First-principles data

pyrochlore Y2Mn2O7 by r2SCAN -> cell volume 969.8 Å³, number of formula units Z 8
SrAgZn2In [Imm2] by HSE06 -> cell volume (10 atoms) 234.5 Å³
alpha-quartz silica by PBEsol -> cell volume (Z = 3) 115.4 Å³
CdHg2STe2 [C222] by PET-OMAD-S (machine-learned potential) -> cell volume (12 atoms) 332.3 Å³
SnGeAs2 [I-42d] by HSE06 -> cell volume (16 atoms) 403.8 Å³
As2Cl5 [P-1] by rev-vdW-DF2 -> cell volume (Z = 4) 855.1 Å³, volume per atom 30.54 Å³
Li2HgGeTe4 [I-42m] by r2SCAN+rVV10 -> cell volume (16 atoms) 488.2 Å³
Co3Ni3Sn2 [R3m] by r2SCAN -> cell volume (hexagonal axes, Z = 3) 312.4 Å³
CdZn4S5 [R3m] by MACE-MPA-0 (machine-learned potential) -> cell volume (hexagonal axes) 640.0 Å³, number of formula units Z 3
SrAg2GaGe [I4mm] by SevenNet-0 (machine-learned potential) -> cell volume (Z = 2) 223.3 Å³, volume per atom 22.33 Å³
CrB-type tantalum monoboride by r2SCAN -> cell volume (Z = 4) 90.06 Å³, volume per atom 11.26 Å³
CuAu-ordered GaAlAs2 [P-4m2] by LDA -> cell volume 88.88 Å³, number of atoms in the cell 4
Sn2S3Se [Cm] by PBE+D3(BJ) -> cell volume 560.2 Å³, number of atoms in the cell 24
V3CrRu4 [Im-3m] by AM05 -> cell volume 208.3 Å³, number of atoms in the cell 16
c-boron nitride by LDA -> cell volume 45.92 Å³, number of atoms in the cell 8, volume per atom 5.740 Å³
Mo2SiGe3 [Amm2] by PBE -> cell volume 178.9 Å³, number of atoms in the cell 12
Mo5Ag [C2/m] by PET-MAD-S 1.6 (machine-learned potential) -> cell volume 191.1 Å³, number of formula units Z 2
Ba2SnTe3 [C2/c] by PET-MAD-S 1.6 (machine-learned potential) -> cell volume (Z = 4) 971.2 Å³
Ni4(NO2)(NO3)7 [P1] by r2SCAN+U+rVV10 -> cell volume (Z = 1) 362.6 Å³, volume per atom 10.36 Å³
Mn3Ni4Al [I4/mmm] by r2SCAN -> cell volume (16 atoms) 195.4 Å³, volume per atom 12.21 Å³
InGaPSb [P-4m2] by r2SCAN -> cell volume 217.6 Å³, number of formula units Z 2, volume per atom 27.20 Å³
SiGe [P-3m1] by BEEF-vdW -> cell volume 88.29 Å³, number of atoms in the cell 4
hexagonal GST124 by r2SCAN+rVV10 -> cell volume (hexagonal axes) 654.8 Å³, number of formula units Z 3, volume per atom 31.18 Å³
Ag3CuBr4 [Pm-3m] by r2SCAN+rVV10 -> cell volume (8 atoms) 180.5 Å³
NpH3 [P-3m1] by PBEsol -> cell volume 73.42 Å³, number of formula units Z 2
La3Y2ScO6 [C2/m] by r2SCAN -> cell volume (Z = 2) 490.2 Å³
Sc8Ag2Zn [C2/m] by r2SCAN -> cell volume (Z = 2) 484.4 Å³
Lu7Ni2Te2 [Imm2] by r2SCAN+rVV10 -> cell volume (Z = 2) 527.3 Å³
Cr5Ge [P-3m1] by r2SCAN -> cell volume (Z = 2) 163.3 Å³
Al2TaAsO8 [Cmmm] by HISS -> cell volume (24 atoms) 226.5 Å³
ScTa3C4 [Pm-3m] by PBEsol -> cell volume 88.48 Å³, number of atoms in the cell 8
Mg4PdAu2 [R-3m] by BEEF-vdW -> cell volume (hexagonal axes) 411.8 Å³, number of formula units Z 3